Calculated properties

Calculations on tetragonal Rh4PdAl5 (P4/mmm) with PBEsol yield a unit cell volume of 133.4 Å³ and a number of formula units Z of 1.

Calculations on Rb3TaO4 (Pmn21) with r2SCAN+rVV10 yield a cell volume V of 380.2 Å³ and a number of atoms in the cell of 16.

With SCAN, we obtain for Ti5Si3 (P63/mcm) a volume of the conventional unit cell of 244.8 Å³, a number of formula units Z of 2 and a volume per atom of 15.30 Å³.

Calculations on trigonal RaAs2O6 (P-31m) with PBEsol yield a cell volume V (9 atoms) of 126.7 Å³.

Calculations on monoclinic Ta10VCr (C2/m) with HSE06 yield a unit cell volume (24 atoms) of 413.3 Å³.

Calculations on rhombohedral ZrNb3Se8 (R-3m) with rev-vdW-DF2 yield a unit cell volume (hexagonal axes) of 829.4 Å³, a number of formula units Z of 3 and a volume per atom of 23.04 Å³.

With SOGGA, we obtain for trigonal ordered Cd0.125Hg0.375Zn0.5Te (P3m1) a unit cell volume (16 atoms) of 491.7 Å³.

With r2SCAN, we obtain for hexagonal Ca2PtZn2As3 (P63/mmc) a unit cell volume (Z = 2) of 338.4 Å³.

Calculations on CsCl-type CoGa with AM05 yield a volume of the conventional unit cell (Z = 1) of 23.03 Å³.

With SevenNet-l3i5 (machine-learned potential), we obtain for cubic LaB6 (Pm-3m) a cell volume of 71.76 Å³, a number of formula units Z of 1 and a volume per atom of 10.25 Å³.

Calculations on monoclinic PbMg5TeSSe4 (Cm) with r2SCAN yield a cell volume (Z = 2) of 687.2 Å³.

Calculations on orthorhombic BaPbBi4Nb4O18 (Amm2) with r2SCAN yield a unit-cell volume of 779.0 Å³ and a number of atoms in the cell of 56.

With r2SCAN, we obtain for tetragonal TiTa2NbC4 (P4mm) a volume of the conventional unit cell of 87.48 Å³ and a number of atoms in the cell of 8.

Calculations on PbSe (R3m) with r2SCAN yield a unit cell volume (hexagonal axes, Z = 9) of 640.3 Å³.

Calculations on rhombohedral GaAl3BAs5 (R3m) with PBEsol yield a cell volume (hexagonal axes) of 629.0 Å³, a number of atoms in the cell of 30 and a volume per atom of 20.96 Å³.

With r2SCAN+rVV10, we obtain for triclinic CuSn3As5 (P1) a unit cell volume (Z = 4) of 925.6 Å³.

With MACE-MPA-0 (machine-learned potential), we obtain for PbGe4O9 (P-6c2) a conventional cell volume of 401.0 Å³ and a number of formula units Z of 2.

With PET-OMat-S (machine-learned potential), we obtain for rhombohedral Ir (R-3m) a volume of the unit cell (hexagonal axes) of 131.1 Å³, a number of atoms in the cell of 9 and a volume per atom of 14.56 Å³.

With r2SCAN, we obtain for Mg2Rh12As7 (P-6) a unit cell volume (21 atoms) of 321.1 Å³.

With PBEsol, we obtain for tetragonal CuIn3Sb2Te2 (P-4m2) a cell volume V (8 atoms) of 256.9 Å³ and a volume per atom of 32.11 Å³.

Calculations on tetragonal CoPtCu (P4mm) with r2SCAN yield a volume of the conventional unit cell (Z = 2) of 76.14 Å³.

Calculations on orthorhombic TiCu7Al5 (Imm2) with r2SCAN yield a unit-cell volume of 344.8 Å³ and a number of atoms in the cell of 26.

With r2SCAN, we obtain for hexagonal MgCd2S3 (P63mc) a volume of the unit cell of 294.0 Å³ and a number of formula units Z of 2.

Calculations on alpha-Sn (Fd-3m) with PET-OMAD-S (machine-learned potential) yield a volume of the conventional unit cell of 278.3 Å³ and a number of atoms in the cell of 8.

Calculations on MgTi5N6 (C2/m) with PBEsol yield a conventional cell volume (Z = 2) of 223.9 Å³.

With vdW-DF-cx, we obtain for rhombohedral Ca3O(OH)4 (R-3m) a cell volume V (hexagonal axes, 36 atoms) of 396.0 Å³ and a volume per atom of 11.00 Å³.

With PBEsol, we obtain for monoclinic Hf2Nb4C5 (C2) a unit cell volume (Z = 2) of 273.6 Å³.

Calculations on trigonal HgZnCr2O8 (P-3m1) with r2SCAN yield a conventional cell volume of 163.0 Å³ and a number of formula units Z of 1.

Calculations on D022 VNi3 with r2SCAN yield a conventional cell volume (8 atoms) of 86.80 Å³.

With MACE-MPA-0 (machine-learned potential), we obtain for trigonal ordered Cd0.75Hg0.25SnSe (P3m1) a cell volume V (12 atoms) of 334.0 Å³.

With EAM (force field), we obtain for orthorhombic Fe3Ni3Pd2 (Cmmm) a volume of the unit cell of 197.6 Å³ and a number of atoms in the cell of 16.

With r2SCAN, we obtain for tetragonal HfPdCu (P4/nmm) a conventional cell volume of 95.88 Å³ and a number of formula units Z of 2.